First-principles data

We ran r2SCAN+rVV10 on the tetradymite-type Sb2Te2Se (0001) surface (outermost layer Te, subsurface Sb) and found that its surface energy per unit area is 0.16 J m-2.
When lithium barium arsenide (LiBaAs) (space group No. 194) is calculated with DFT-r2SCAN, the formation energy from the elements is -1.20 eV per atom.
We ran DFT-r2SCAN on the magnesium-fluorine pair (Mg_Ti–F_O) in anatase TiO2 (remark: the host may rearrange around F_O–Mg_Ti(+1)) and found that its (+/−) defect level above the top of the valence band is 0.22 eV.
When the Pd-Pt-Cu compound PdPt2Cu (space group No. 166) is calculated with DFT-r2SCAN, the density of states at the Fermi energy is 0.98 per eV per atom.
When the Sc-Zr-Ru compound Sc4ZrRu (space group No. 123) is calculated with DFT-r2SCAN, the density of states at the Fermi energy is 0.91 per eV per atom.
We ran r2SCAN+rVV10 with HSE06 band edges on P-3m1 Ta2C(10-10) on Pca21 HfO2(100) (remark: this method failed a lab check: a barrier's change between two metals on one substrate) and found that its barrier height Φ_Bn is 1.08 eV and its barrier height Φ_Bp is 4.96 eV.
When Ba1 C2 F6 O6 S2 (space group No. 15) is calculated with r2SCAN+rVV10, the electric field gradient (EFG) V_zz at sulfur nuclei is -1.14 ×10²¹ V/m², the S-site field-gradient asymmetry parameter is 0.58, the magnitude of e²qQ/h at the S site is 1.92 MHz and the highest S NQR frequency is 1.01 MHz.
When the Hg0.125Mg0.875S0.75Se0.25–Hg0.0625Zn0.25Cd0.6875S0.0625Se0.9375 heterointerface on a (001) InP substrate is calculated with HSE06+SOC, the band offset CBM(Hg0.0625Zn0.25Cd0.6875S0.0625Se0.9375) − CBM(Hg0.125Mg0.875S0.75Se0.25) is -0.756 eV, the band offset VBM(Hg0.125Mg0.875S0.75Se0.25) − VBM(Hg0.0625Zn0.25Cd0.6875S0.0625Se0.9375) is -0.822 eV, the calculated band gap E_g of Hg0.125Mg0.875S0.75Se0.25 is 2.989 eV and the calculated band gap E_g of Hg0.0625Zn0.25Cd0.6875S0.0625Se0.9375 is 1.411 eV.